NASICON-type AgO<sub>12</sub>P<sub>3</sub>Ti<sub>2</sub> was studied in r2SCAN, where its mean linear thermal expansivity at 1000 K equals 1.9 ×10⁻⁶ K⁻¹.
Within r2SCAN, Au<sub>6</sub>Sr<sub>2</sub>Zn<sub>3</sub> (R-3c, #167) is found to have a real part ε<sub>1</sub> of the complex permittivity for 633 nm light of -7.0 and an optical dielectric constant (imaginary part, 633 nm) of 18.
Within PBEsol, BaCd<sub>3</sub>Zn (I4mm, #107) is found to have a B<sub>0</sub> of 44 GPa.
KCaZnF6 (Imma, no. 74) was studied in r2SCAN, where its density-of-states mass of conduction electrons equals 15 m0, its effective density of states in the conduction band at 300 K equals 1.4e+21 cm⁻³, its m<sub>h</sub>* equals 3.2 m0, its m<sub>h</sub>* (DOS) equals 4.4 m0, its hole effective density of states (Nv) at 300 K equals 2.3e+20 cm⁻³ and its separation of the two highest valence bands in the VBM spin channel equals 0.15 eV.